Simulation summary

[r²SCAN+U+rVV10] Tl2CuVCl6 (P-3m1): electron DOS mass m_de = 1.1 m_0, conduction band effective density of states N_c at 300 K = 3e+19 cm⁻³, splitting between the lowest CB and the next like-spin CB = 1.80 eV, separation between the spin-up and spin-down conduction band minima = 1.36 eV, hole effective mass m_h* = 12 m_0, effective hole mass for density of states calculations = 12 m_0
[hybrid DFT (HSE06)] Sr3NbV2O9 (P2, monoclinic): largest absolute integrated magnetization in any V atomic sphere = 1.37 μ_B
[r²SCAN+D3(BJ)] orthorhombic SiS2 (Ibam), -1% uniaxial strain along [100]: lowest Γ-point phonon frequency excluding acoustic modes (imaginary reported as negative) = 84.80 cm⁻¹
[DFT (PBEsol)] KMgP (P4/nmm, tetragonal): Tr(κ_L)/3 at 300 K = 4.223 W/m-K, lattice thermal conductivity κ_⊥ (normal to c) at 300 K = 5.358 W/m-K, phonon thermal conductivity along the c-axis at 300 K = 1.955 W/m-K, direction-averaged lattice contribution to the thermal conductivity at 300 K with every element isotopically pure = 4.292 W/m-K
[r²SCAN+U] Ba3Cr2MoO9 (P63/mmc): ΔE_hull = 0.0 meV atom⁻¹, mass per unit volume = 6.37 g/cm3
[WC] GeSi2 (P-3m1, trigonal), -1.5% biaxial strain in the (0001) plane: V/N = 20 Å^3/atom
[r²SCAN+U] SrNiIrO6 (P312, trigonal): Weiss temperature θ_W = -84 K
[r²SCAN+rVV10] LiOsCl6 (C2/m, monoclinic): ΔE_hull = 11 meV atom⁻¹, cohesive energy = 3.29 eV/atom, mass per unit volume = 3.72 g/cm3, energy of formation including the spin-orbit interaction = -1.028 eV/atom
[r²SCAN with spin–orbit coupling] rock-salt TbN (remark: The undoped crystal's own electrons and holes change the coefficient by 10 μV/K or more up to 10¹⁹ per cm³ at 600 K and up to 10²⁰ at 900 K, and the second set's often at heavier doping and lower temperature too. Those values, of which some even have their sign reversed, hang on the gap, and on giving electrons and holes the same relaxation time. r2SCAN usually makes a gap too narrow. In the DFT code and without spin-orbit coupling, HSE06 gives these bands a gap of 0.79 eV): intrinsic carrier density at 300 K = 3.4e+16 cm⁻³, intrinsic carrier density at 600 K = 2.2e+18 cm⁻³, intrinsic carrier density at 900 K = 1.2e+19 cm⁻³
[hybrid DFT (HSE06)] AlAs, H_i-H_i associate (remark: shallow levels aren't counted): only stable defect charge = 0 e
[HSE06 with r²SCAN's spin-orbit shift] Mo0.25W0.75Te2 on MoSeS: calculated E_g(MoSeS) = 1.938 eV, calculated E_g(Mo0.25W0.75Te2) = 1.223 eV
[r²SCAN with spin–orbit coupling] Ba2CaBi2 (Cmc21), electrons (remark: The undoped crystal's own electrons and holes change the coefficient by 10 μV/K or more up to 10¹⁸ per cm³ at 900 K, and the second set's often at heavier doping and lower temperature too. Those values hang on the gap, and on giving electrons and holes the same relaxation time. r2SCAN usually makes a gap too narrow): (S²σ/τ)_max at T = 300 K subject to abs(S) ≥ 100 μV/K = 3.0 ×10¹⁰ W/(m K² s), (S²σ/τ)_max at T = 600 K subject to abs(S) ≥ 100 μV/K = 9.4 ×10¹⁰ W/(m K² s)